Simulation summary

Calculations on La5Tc2O12 (space group C2/m) with r2SCAN yield a formation energy relative to the convex hull of 0.0 meV/atom, a cohesive energy of 6.57 eV/atom and a mass per unit volume of 6.23 g/cm3. With r²SCAN+rVV10, we obtain for monoclinic Rb3NaTh2S6 (space group C2/m, no. 12) a formation energy relative to the convex hull of 0.0 meV/atom, a cohesive energy of 4.85 eV/atom, a mass per unit volume of 4.44 g/cm3 and a heat of formation with spin-orbit effects included of -1.955 eV/atom. Calculations on CeZn3As3 (space group Ama2) with r2SCAN yield a formation energy relative to the convex hull of 0.0 meV/atom, a cohesive energy of 3.12 eV/atom and a mass per unit volume of 6.04 g/cm3. Calculations on monoclinic Na2Li2PaSe4 (space group C2/m, no. 12) with r2SCAN yield a formation energy relative to the convex hull of 58 meV/atom, a cohesive energy of 3.91 eV/atom, a mass per unit volume of 4.55 g/cm3 and a heat of formation with spin-orbit effects included of -1.490 eV/atom. With r²SCAN+rVV10, we obtain for monoclinic C9H7NO4 (space group P21, no. 4) a formation energy relative to the convex hull of 378 meV/atom, a cohesive energy of 5.09 eV/atom and a mass per unit volume of 1.64 g/cm3. Calculations on tetragonal KNdTe4 (space group P4/nbm, no. 125) with r²SCAN+rVV10 (remark: 4f levels left out) yield a formation energy relative to the convex hull of 0.0 meV/atom, a mass per unit volume of 5.54 g/cm3 and a heat of formation with spin-orbit effects included of -1.127 eV/atom. With r2SCAN, we obtain for rhombohedral Na4BiPu3S8 (space group R-3m, no. 166) a formation energy relative to the convex hull of 0.0 meV/atom, a cohesive energy of 4.18 eV/atom, a mass per unit volume of 5.61 g/cm3 and a heat of formation with spin-orbit effects included of -1.642 eV/atom. With r²SCAN+rVV10, we obtain for orthorhombic Fr2LiGaAs2 (space group Ibam, no. 72) a formation energy relative to the convex hull of 0.0 meV/atom, a mass per unit volume of 6.21 g/cm3 and a heat of formation with spin-orbit effects included of -0.680 eV/atom. With r²SCAN+rVV10, we obtain for rhombohedral Rb2K2CdAs2 (space group R-3m, no. 166) a formation energy relative to the convex hull of 6 meV/atom, a cohesive energy of 2.08 eV/atom and a mass per unit volume of 3.05 g/cm3. With r²SCAN+U, we obtain for Cd3Mn5Cl16 (space group Cm) a formation energy relative to the convex hull of 10 meV/atom and a mass per unit volume of 3.36 g/cm3. With r2SCAN, we obtain for monoclinic CaPdF5 (space group C2/c, no. 15) a formation energy relative to the convex hull of 23 meV/atom, a cohesive energy of 4.15 eV/atom and a mass per unit volume of 3.72 g/cm3. Calculations on monoclinic Fr3LiIrO4 (space group C2/c, no. 15) with r2SCAN yield a formation energy relative to the convex hull of 0.0 meV/atom, a mass per unit volume of 7.89 g/cm3 and a heat of formation with spin-orbit effects included of -1.409 eV/atom.